Simulation summary

Compound  Space group  Theory  Sizes of the largest moments within atomic spheres (Ni) [μB]  Sizes of the largest moments within atomic spheres (Cu) [μB]
CuNi$_{2}$(SeO$_{3}$)$_{2}$Cl$_{2}$  C2/m, #12  HSE06 hybrid DFT  1.71  0.74